Computed values

formula  space group  case  method  remark  result  experiment
Cd4TeSe3  P-43m  Se on Cd's site  HSE06 hybrid DFT  -  emission linewidth at room temperature for electron capture by the +1 charge state 0.42 eV  -
LaNi5Cu7  Imm2  -  r2SCAN meta-GGA  -  La 5d orbital occupancy per atom 2.5; DOS-weighted average of E − EF over occupied La 5d states -3.18 eV; La 4f orbital occupancy per atom 0.2; DOS-weighted average of E − EF over occupied La 4f states -2.18 eV; Ni 3d orbital occupancy per atom 8.9; DOS-weighted average of E − EF over occupied Ni 3d states -1.70 eV  -
nickel(II) niobate  P1  -  r2SCAN+U  -  electron effective mass along [1−10] 0.93 m₀; me* at 5° from [111] 4.8 m₀; me* at 8° from [11−1] 8.1 m₀  -
BaMnP2S8  P-3  Ti substitutional on P, 1-in-6 replacement  r2SCAN+rVV10  -  M_tot per cell 8.007 μB; largest local magnetic moment (spin contribution) 3.100 μB  -
Li2TeBr6  R-3  -  RS-DDH  -  theoretical lowest direct bandgap 3.650 eV  -
Hf2ZrGeO8  I-42m  holes  r2SCAN + SOC  -  thermoelectric power at 900 K and a carrier density of 1e+18 cm⁻³ 858 μV K⁻¹; thermoelectric power at 900 K and a carrier density of 1e+19 cm⁻³ 660 μV K⁻¹; thermoelectric power at 900 K and a carrier density of 1e+20 cm⁻³ 462 μV K⁻¹; thermoelectric power at 900 K and a carrier density of 1e+21 cm⁻³ 265 μV K⁻¹  -
LaMg3Cu8  R3m  -  r2SCAN meta-GGA  -  average Bader volume of La 21.1 Å3; average Bader volume of Mg 6.5 Å3; average Bader volume of Cu 17.8 Å3  -
NaTaO3  Pnma  at 3 GPa  GLLB-SC  -  effective mass of electrons 1.69 m₀  -
Co2Ni4Cu  R-3m  -  r2SCAN meta-GGA  -  ρλ along the worst axis 12.9 ×10⁻¹⁶ Ω m²; charge-current spin polarization Pj 41 %  -
bixbyite yttrium(III) oxide  -  Ag_i diffusion, charge state +1  r2SCAN meta-GGA  this method missed its lab check  three-dimensional diffusion barrier 0.47 eV  -
Ta2PdAl3  P63/mmc  -  r2SCAN+SOC  doubtful: it includes the strain energy of another functional's geometry  E_f -0.58 eV atom⁻¹  -
ErNi2Si2  I4/mmm  -  r2SCAN meta-GGA  -  L* value 71; redness (a*) 7; yellowness (b*) 5; CIE 1976 a,b chroma 9  -
MnCu4Au5  P4/mmm  -  r2SCAN meta-GGA  -  spontaneous magnetization 0.34 T; spin polarisation P(EF) -7 %  -
NaFeGe2O6  C2/c  temp. 600 K  r2SCAN+U  -  percentage ratio of third-order to harmonic forces under classical thermal sampling 22; four-phonon scattering as a percentage of all scattering of heat-carrying phonons 28; tunnelling contribution as a percentage of thermal conductivity 39  -
C10H7ClO  Pna21  -  r2SCAN+rVV10  -  Cl 3p orbital occupancy per atom 5.1; barycentre of the filled part of the Cl 3p band referenced to the valence band edge Ev -3.61 eV  -
Cs3Zr2I9  P63/mmc  -  HSE06 hybrid DFT  -  theoretical minimum direct band gap 1.35 eV; bandgap calculated with spin–orbit coupling (SOC) 1.12 eV; theoretical lowest direct energy gap with spin–orbit effects 1.33 eV  -
CuCr3O8  C2/m  temp. 600 K  r2SCAN+U  -  median mean free path (MFP) of heat-conducting phonons 3.2 nm; median group speed of heat-conducting phonon modes 2.9 km/s; median relaxation time of heat-carrying phonons 1.1 ps  -
NdCu4Ag  F-43m  -  r2SCAN meta-GGA  -  main component Vzz of the EFG tensor at Nd 0.00 ×10²¹ V/m²; main component Vzz of the EFG tensor at Cu -3.78 ×10²¹ V/m²; EFG asymmetry parameter η at the Cu site 0.00; absolute value of the nuclear quadrupole coupling constant of copper 20.1 MHz; Cu NQR frequency ν_NQR (highest line) 10.1 MHz; main component Vzz of the EFG tensor at Ag 0.00 ×10²¹ V/m²  -
Co4MnSe8  F-43m  -  r2SCAN meta-GGA  -  average Bader volume of Co 10.4 Å3; average Bader volume of Mn 14.2 Å3; average Bader volume of Se 24.6 Å3  -
Li3IrO4  C2/m  -  r2SCAN shifted to the HSE06 gap  -  n∞ 2.35; optical dielectric constant 5.51; refractive index at 589 nm 2.68; Δn (long-wavelength limit) 0.562; refractive-index anisotropy at 589 nm 0.857; direct-transition absorption onset at α = 1 × 10⁴ cm⁻¹ 2.28 eV  -
Sr2AlNbO6  Fm-3m  -  PBE0  -  static relative permittivity 26.9  static permittivity 25 (ceramic, microwave frequency)
AuGe2SiP4  Fmm2  -  HSE06 hybrid DFT  doubtful: it includes the strain energy of another functional's geometry  E_f -0.02 eV atom⁻¹  -
La2Zn3In2  C2/m  -  r2SCAN meta-GGA  -  mean atomic volume 23.8 Å^3/atom  -
alpha-niobium(IV) oxide  I41/a  at 3 gigapascals  PET-MAD-S 1.6 (machine-learned potential)  -  min. optical phonon freq. at Γ (imag. as negative) 55.03 cm^-1  -
La4In3Ge  Pmm2  -  r2SCAN meta-GGA  -  max. atomic-sphere spin moment ms 0.19 μB  -
ScSb3Se6  R3m  -  DFT-LDA  doubtful: it includes the strain energy of another functional's geometry  E_f -0.59 eV atom⁻¹  -
Sr4MgFe2O6S2  P-4m2  -  r2SCAN meta-GGA  without LO-TO splitting  highest-frequency Γ mode without LO–TO splitting 628 cm^-1  -
magnesium sulphide  R3m  temp. 600 K  r2SCAN meta-GGA  -  phonon frequency at which cumulative κ_lat reaches 50% of the total 95 cm^-1; phonon frequency at which cumulative κ_lat reaches 90% of the total 181 cm^-1  -
PbHf3O8  P-42m  -  r2SCAN meta-GGA  -  mean atomic volume 11.5 Å^3/atom  -
K2CdPb  Cmcm  -  r2SCAN meta-GGA  -  mean phonon frequency 76 cm^-1; Debye temperature from the first moment of the phonon density of states 146 K; largest gap in the phonon spectrum 9 cm^-1; zero-point energy 14.2 meV per atom; constant-volume specific heat (Cv, 298 K) 0.247 J/g·K  -
Ca3Bi2O  Cmcm  (010) surface, top layer Ca, then Bi  r2SCAN+rVV10  -  workfunction 2.84 eV  -
Hf2Sn  P63/mmc  -  r2SCAN meta-GGA  -  shear modulus 60 GPa; Young's modulus E 155 GPa  -